AgCr3O8 [C2/m] by r2SCAN+U → net moment 0.00 μB/formula unit
CuMnSb [P4/nmm] by PBEsol+SOC (remark: other calculations of this phase find no net moment) → net moment 1.83 μB/formula unit
Ti2Zr2O7 [P-1, #2] by r2SCAN meta-GGA → net moment 0.00 μB/formula unit
TiBaO [P2, #3] by r2SCAN meta-GGA (remark: the magnetic order is undecided) → net moment 0.1 μB/formula unit
AlMn2W [P4/mmm, #123] by rSCAN (remark: doubtful; other calculations of this phase find no net moment) → net moment 5.16 μB/formula unit
TiHfAs [Pnma, #62] by r2SCAN meta-GGA (remark: the magnetic order is undecided) → net moment 0.23 μB/formula unit
Fe4Zn4N7 [F-43m, #216] by r2SCAN meta-GGA → net moment 0.00 μB/formula unit
InCu2BiTe4 [P1, #1] by r2SCAN+rVV10 → net moment 0.00 μB/formula unit
CsUCl4 [C2/c] by r2SCAN+U → net moment 3.0 μB/formula unit
InMgMn6C2 [Fm-3m, #225] by r2SCAN meta-GGA (remark: another spin order may be lower) → net moment 20.14 μB/formula unit
CuNi7N2 [P4/mmm, #123] by MVS (remark: another spin order may be lower) → net moment 3.39 μB/formula unit
MnGeF6 [P-1, #2] by HSE06 hybrid DFT → net moment 0.00 μB/formula unit
AlCdMnAgO4 [I-4, #82] by PBEsol+SOC (remark: another spin order may be lower) → net moment 4.95 μB/formula unit
Zn2CaN2 [P-3m1, #164] by r2SCAN+rVV10 → net moment 0.00 μB/formula unit
ZnMn2O4 [Imma] by DFT (PBE) → net moment 2.00 μB/formula unit
Hf3S [Cmcm] by r2SCAN meta-GGA → net moment 0.00 μB/formula unit
Fe3CoPt2 [P2/m] by DFT (PBEsol) (remark: another spin order may be lower) → net moment 10.69 μB/formula unit
Ni2Sc8N8H [C2/m] by r2SCAN meta-GGA → net moment 0.00 μB/formula unit
Ni4Zn3B2 [C2/m] by r2SCAN meta-GGA → net moment 0.00 μB/formula unit
SbS2F7 [P1, #1] by r2SCAN+D4 → net moment 0.00 μB/formula unit
SnCoNiO5 [Cc, #9] by r2SCAN+U+rVV10 → net moment 3.00 μB/formula unit
Sc6Pd7Al17 [Fm-3m] by r2SCAN meta-GGA → net moment 0.00 μB/formula unit
bismuth(V) fluoride [Cmc21, #36] by HSE06+D3 → net moment 0.00 μB/formula unit
AgNi [P-6m2, #187] by DFT-LDA (remark: doubtful) → net moment 0.31 μB/formula unit